First-principles data

- Hf3AlN [Cmcm], dilute Bi solute: r²SCAN (remark: it replaces Al; with a chemical potential of -1.05 eV for the replaced atom) E_sol relative to the pure solute element -0.08 eV
- cubic niobium mononitride, dilute Zr-for-Nb substitution: r²SCAN (remark: with a chemical potential of -0.69 eV for the replaced atom) E_sol relative to the pure solute element -2.41 eV
- awaruite (FeNi3), Sn at infinite dilution: r²SCAN (remark: it replaces Fe; with a chemical potential of -0.51 eV for the replaced atom) E_sol relative to the pure solute element -0.04 eV
- β-nickel monoaluminide, Ru at infinite dilution: r²SCAN (remark: it replaces Ni; with a chemical potential of -0.83 eV for the replaced atom) E_sol relative to the pure solute element -0.90 eV
- Hf3Si2 [P4/mbm], P at infinite dilution: r²SCAN (remark: it replaces Si; with a chemical potential of -1.33 eV for the replaced atom) E_sol relative to the pure solute element -2.31 eV
- rhombohedral bismuth [R-3m], Ru at infinite dilution: r2SCAN+rVV10 (remark: it replaces Bi) E_sol relative to the pure solute element 2.23 eV, enthalpy of solution at saturation 2.23 eV, volume change -32.1 Å³ per solute atom
- MgPd5P [P4/mmm], dilute F solute on P's site: r²SCAN (remark: with a chemical potential of -2.25 eV for the replaced atom) E_sol relative to the pure solute element -0.30 eV